Crystal; Symmetry; Case; Method; Remark; Result
non-crystalline Hf0.74La0.26O1.2N0.44; -; -; r2SCAN+rVV10; a learned potential made the glass; density 8.78 g/cm3
BaZnBi2; I4/mmm, No. 139; -; LDA; doubtful: it includes the strain energy of another functional's geometry; enthalpy of formation -0.5 eV/atom
ZrSn2S3Se3; P3m1, No. 156; -0.5% biaxial strain in the (0001) plane; r2SCAN+D3(BJ); -; wavenumber of the lowest-lying optical phonon at the Brillouin zone centre (negative if imaginary) 19.46 cm^-1
CaTiN2; Pmmn, No. 59; at 600 K; r2SCAN; -; "50% thermal conductivity accumulation frequency at 100 nm grain size 204 cm^-1; 90% thermal conductivity accumulation frequency at 100 nm grain size 595 cm^-1"
Mg3Ga2P4; C2/c, No. 15; at 6 GPa; evGW0@r2SCAN; -; computed energy band gap 1.4 eV
MgScCu2; Fm-3m, No. 225; Sn-for-Mg substitution (Sn_Mg), 1 in 8; r2SCAN; -; substitution energy E_sub -0.8 eV
Sb2O3; P21/c, No. 14; -; r2SCAN; -; "mean Bader effective charge QB of Sb 1.94 e; mean Bader effective charge QB of O -1.29 e"
Li5MnF8; Cmmm, No. 65; -; r2SCAN+U; the magnetic order is undecided; "largest atom-resolved magnetic moment 3.28 μ_B; Js 0.34 T; min(E_non-FM) − EFM 0.0 meV per magnetic atom"
Sc5Ru4Rh; P4/mmm, No. 123; -; r2SCAN; -; "plasma frequency 6.27 eV; Fermi-surface rms average of vF 6.45 ×10⁵ m/s; ρλ 8.80 ×10⁻¹⁶ Ω m²; minimum plasma frequency 5.66 eV; maximum plasma frequency 6.56 eV; product of resistivity and electron mean free path along the most favourable axis 8.00 ×10⁻¹⁶ Ω m²"
Hf2FePtSb2; I-42d, No. 122; -; r2SCAN; -; highest LO frequency of the IR-active modes 293 cm^-1
SrSnF6; R-3, No. 148; on the lattice of BaSnF6; r2SCAN+SOC; -; computed lowest direct bandgap 5.731 eV
Sr3In4Pb; Cmcm, No. 63; -; HSE06 with spin–orbit coupling; -; "undoped electrical conductivity over relaxation time along the c axis at 300 K 33 ×10¹⁸ per Ω m s; undoped electrical conductivity over relaxation time along the c axis at 600 K 35 ×10¹⁸ per Ω m s; undoped electrical conductivity over relaxation time along the c axis at 900 K 39 ×10¹⁸ per Ω m s"
CrFe3S4; P-43m, No. 215; -; r2SCAN; doubtful; enthalpy of formation -0.6 eV/atom
TaW2S2Se4; P3m1, No. 156; -; r2SCAN+rVV10; -; enthalpy of formation -0.6 eV/atom
wurtz-stannite Cu2CdSiSe4; -; Cr-for-Cu substitution (Cr_Cu); r2SCAN with HSE06 band edges; -; "(0/+1) charge transition level above the VBM 0.81 eV; (0/+1) charge transition level below the CBM 0.76 eV"
AlN(11-20) grown on Cs2SnCl6(100); -; -; r2SCAN+rVV10 with HSE06 band edges; -; "VBO (AlN − Cs2SnCl6) 1.44 eV; CBO (AlN − Cs2SnCl6) 3.17 eV"